Simulation summary

B1 C1 Mo2 Nb1 [Cmcm, no. 63], partner: GaN(10-10), face: (0 1 0); r2SCAN+rVV10; adhesion energy per unit area on GaN(10−10) at the r²SCAN+rVV10 level: 3.05 J/m^2; r2SCAN+rVV10 wetting ratio with GaN(10−10): 0.41; specific interfacial energy σ with the (10−10) face of GaN calculated using r2SCAN+rVV10: 2.76 J/m^2